* C4H4BrN2NaO3 (C2/c): r2SCAN with spin–orbit coupling SOC-induced valence-band spin splitting 0.00 meV, k-linear spin-splitting coefficient of the valence band 0.00 eV Å, spin splitting of the conduction band 0.00 meV, coefficient α of the linear-in-k spin splitting in the conduction band 0.00 eV Å
* In4As3Sb (Pmm2): DFT (LDA) atomic volume 29 Å³ per atom
* molybdenum phosphide (Mo8P5) (Pm): DFT (r2SCAN) resistivity temperature coefficient α at 300 K 0.37 % per K, volume resistivity at 77 K 14 μΩ·cm, electrical resistivity ρ at 300 K of a 8 nm wire oriented along the most favourable of the three axes 52 μΩ·cm, current-weighted electron mean free path at 300 K 2.2 nm, Drude relaxation time at 300 K 5.9 fs, Wiedemann–Franz estimate of κ_e at T = 300 K 7.6 W/m·K
* La5In2 intermetallic (C2/c): DFT (r2SCAN) computed VBM–CBM gap 0.0 eV
* melt-quenched amorphous Ge0.26Te0.16S0.58: r2SCAN+rVV10 (remark: a learned potential made the glass) material density 3.28 g/cm³
* titanium vanadium antimonide (TiV2Sb) (P4_2/mmc): DFT (r2SCAN) (remark: metallic, and in good metals electrons carry most of the heat) B/G 1.72, speed of sound (longitudinal) 5.34 km s⁻¹, transverse speed of sound 3.05 km s⁻¹, mean sound velocity v_m 3.39 km s⁻¹, T_D 400 K, glass limit of κ_lat 1.0 W/m·K
* half-Heusler TmPdBi: DFT (r2SCAN) DOS at E_F with SOC 0.017 per eV per atom
* Pr3(BO3)2Cl3 (P6_3/m): DFT (r2SCAN) (remark: 4f levels left out) E_hull 3 meV atom⁻¹, D_calc 5.04 g/cm³
* MgZnSeS (R3m), at 600 K: DFT (r2SCAN) phonon frequency below which 50% of the heat is carried 54 cm-1, phonon frequency below which 90% of the heat is carried 138 cm-1
* Ta8NbV5 (Pm): PET-OMat-S (machine-learned potential) atomic volume 17 Å³ per atom
* β-NaFeO2-type ZnGeN2, at 300 K: DFT (r2SCAN) force from third-order IFCs as % of that from second-order IFCs at classical thermal displacements 14, four-phonon scattering as a percentage of all scattering of heat-carrying phonons 4, off-diagonal contribution to lattice thermal conductivity in percent 0.00
* In0.9375Ga0.0625P/In0.75Al0.25As0.75P0.25 on InP(001): HSE06 with spin–orbit coupling conduction band discontinuity ΔE_c (positive if higher in In0.75Al0.25As0.75P0.25) -0.010 eV, valence band discontinuity ΔE_v (positive if higher in In0.9375Ga0.0625P) -0.239 eV, computed band gap of In0.9375Ga0.0625P 1.365 eV, computed band gap of In0.75Al0.25As0.75P0.25 1.116 eV
* Pb4ZnTiNb2O12 (Pm): DFT (r2SCAN) absolute value of eQV_zz/h at the titanium nucleus 12.6 MHz, frequency of the uppermost Ti NQR line 2.58 MHz, main component V_zz of the EFG tensor at Nb 8.29 ×10²¹ V/m², EFG asymmetry (Nb) 0.55, absolute value of eQV_zz/h at the niobium nucleus 64.2 MHz, frequency of the uppermost Nb NQR line 10.4 MHz
* palladium ruthenium oxide (PdRu11O48) (C2): r2SCAN+rVV10 shear elastic modulus 12 GPa, modulus of elasticity in tension 28 GPa
* lead titanium oxide (Pb7Ti3O20) (Cmmm): DFT (r2SCAN) atomic volume 13 Å³ per atom
* YCo2B2C (I4/mmm): DFT (r2SCAN) fractional change in magnetic moment per fractional change in volume 3.18, bulk modulus B 188 GPa
* BeSnAsP (I2_12_12_1), at 300 K: DFT (r2SCAN) force from third-order IFCs as % of that from second-order IFCs at classical thermal displacements 16, four-phonon scattering as a percentage of all scattering of heat-carrying phonons 6, off-diagonal contribution to lattice thermal conductivity in percent 0.00
* calcium chromium niobium oxide (Ca2CrNbO6) (P2_1/c), XPS Ca 2p3/2 signal: hybrid DFT (HSE06) E_B measured from E_VBM 343.50 eV
* Sr2Mg3Al intermetallic (R-3m): DFT (r2SCAN) PDOS(E_F) of strontium 4d orbitals per eV per atom of Sr 0.98, PDOS(E_F) of aluminum 3p orbitals per eV per atom of Al 0.64
* magnesium lead sulfide (MgPb4S5) (R-3m): DFT (LDA) ΔH_f -0.9 eV per atom
* a-Fe0.74Zr0.17C0.09: DFT (r2SCAN) (remark: a learned potential made the glass) c_v (harmonic, 500 K) 0.414 J/g·K, c_v (harmonic, 600 K) 0.419 J/g·K
* K2SrVB5O12 (P2_1): DFT (r2SCAN) closest B–O contact distance 1.34 Å, closest V–O contact distance 1.65 Å, closest Sr–O contact distance 2.48 Å, closest K–O contact distance 2.55 Å
* magnesium manganese oxide (MgMn2O4) (I4_1/a): r2SCAN+U (remark: without LO-TO splitting) highest Γ-point phonon frequency 651 cm-1
* potassium iron oxide (KFeO3) (Pm-3m), on the lattice of KOsO3: LAK total magnetic moment per atom 0.9 Bohr magnetons per atom